Calculations on triclinic Ca₄Ti₄GeSi₃O₂₀ in P1 with r2SCAN meta-GGA yield an elastic stiffness constant C45 of 28.1 GPa, an elastic stiffness constant C46 of -1.1 GPa and an elastic stiffness constant C56 of -0.3 GPa. With r²SCAN with HSE06 band edges, we obtain for the AlGaN₂(0001)/Rh₂Ge interface (remark: this method failed its lab check) a ΦBn of 1.38 eV and a ΦBp of 2.80 eV. Calculations on trigonal RbTlNiBr₆ in P312 with HSE06 hybrid DFT yield a computed Eg (direct) of 2.61 eV and a computed SOC-corrected band gap of 2.46 eV. With r2SCAN meta-GGA, we obtain for orthorhombic Zr₃Pd₄Ge₄ in Immm a Bader partial charge averaged over Zr sites of 1.61 e, a Bader partial charge averaged over Pd sites of -0.72 e and a Bader partial charge averaged over Ge sites of -0.49 e. Calculations on the (100) surface of (B3P4H16)(BF4) in Cm with r²SCAN+rVV10 yield a surface energy γ of 0.1 J/m². With EAM (force field), we obtain for hexagonal Ni₇Pd₂ in P6̄2m an elastic modulus C44 of 8.90 GPa, a ν (Hill average) of 0.410, a polycrystalline P-wave velocity of 4.272 km s⁻¹, a polycrystalline transverse sound velocity of 1.671 km s⁻¹ and a θD from the mean sound velocity of 244.9 K. With r²SCAN+U, we obtain for monoclinic Ca₂MnRuO₆ in P2₁/c a magnetization of 0.10 T and a spin polarization of the density of states at the Fermi level of 100 %. With r2SCAN meta-GGA, we obtain for orthorhombic Na₂CoSe₂ in Ibam (T = 300 K) a phonon thermal conductivity in the a direction inside one 100 nm grain of 1.1 W/mK, an intragranular κ_lat along the b axis (grain size 100 nm) of 0.68 W/mK and a c-axis lattice thermal conductivity of a single 100 nm grain of 1.2 W/mK.